DFT results

Crystal & Symmetry & Case & Functional & Remark & Result \\
\hline
SrCoN3 & C2/m & - & DFT-r2SCAN & - & V/N 17 Å³/atom \\
tetragonal CaAg$_8$Zn$_{15}$Ga$_8$S$_{32}$ & I$\bar{4}$, #82 & - & r2SCANh & - & V/N 21 Å³/atom \\
cubic MgZrPtAu & F$\bar{4}$3m, #216 & - & DFT-r2SCAN & - & distance between the nearest magnesium and gold atoms 2.86 Å; distance between the nearest magnesium and platinum atoms 2.86 Å; distance between the nearest zirconium and platinum atoms 2.86 Å \\
P6$_3$mc AlN(11$\bar{2}$0)/Pnnm RuAs$_2$(010) interface & - & - & r2SCAN+rVV10 & - & W$_{sep}$ 1.36 J/m^2; minimum distance across the interface d$_{min}$ 1.94 Å; interface dipole potential step ΔV -0.856 eV \\
tetragonal BaAgInBi$_2$ & I$\bar{4}$m2, #119 & - & r2SCAN+rVV10 & - & magnitude of C$_Q$(Bi) 425 MHz; highest ν$_{NQR}$(Bi) 65.2 MHz \\
B2 PdCu & Pm$\bar{3}$m, #221 & - & OFR2 & doubtful: the average over energy may be far from the value at the Fermi level itself, and can even change the other way & DOS near E$_F$ (about ±0.2 eV) 0.990 states/eV per atom \\
monoclinic PbSn$_5$Cl$_{12}$ & C2/m, #12 & - & r2SCAN+rVV10 & - & main component V$_{zz}$ of the EFG tensor at Pb 11.8 ×10²¹ V/m²; asymmetry parameter of the electric field gradient at Pb 0.00 \\
tetragonal AgZn$_2$GaSe$_4$ & I$\bar{4}$, #82 & - & r2SCANh & - & formation energy from the elements -0.7 eV atom⁻¹ \\
cubic Nb$_6$PtSn & Pm$\bar{3}$, #200 & - & DFT-r2SCAN & - & unscreened Drude plasma energy 3.04 eV; lowest plasmon energy ħω_pl 20.02 eV; LSPR quality factor −ε′/ε″ (λ = 633 nm) 0.20; absorptance averaged over the solar spectrum in the opaque limit 34 %; light transmittance τ$_v$ of a 10 nm layer 14 %; absorptive part ε$_2$ of the interband dielectric function averaged from 800 to 2500 nm 58 \\
tetragonal BaNb$_4$O$_6$ & P4/mmm, #123 & - & DFT-r2SCAN & - & thermal pressure slope ∂P$_{th}$/∂T along a at 300 K 4.0 MPa/K; thermal pressure slope ∂P$_{th}$/∂T along b at 300 K 4.0 MPa/K; c-axis thermal pressure coefficient at 300 K 3.8 MPa/K \\
tetragonal In$_2$S$_3$ (indium sulphide) & I4$_1$md, #109 & electron transport & r2SCAN + SOC & - & thermopower at 900 K for a doping level of 1e+18 cm⁻³ -490 μV K⁻¹; thermopower at 900 K for a doping level of 1e+19 cm⁻³ -296 μV K⁻¹; thermopower at 900 K for a doping level of 1e+20 cm⁻³ -125 μV K⁻¹ \\
hexagonal Ga(IO$_3$)$_3$ (gallium iodate) & P6$_3$, #173 & - & DFT-r2SCAN & - & first moment of the normalized gallium partial phonon density of states 222 1/cm; first moment of the normalized iodine partial phonon density of states 194 1/cm; first moment of the normalized oxygen partial phonon density of states 425 1/cm \\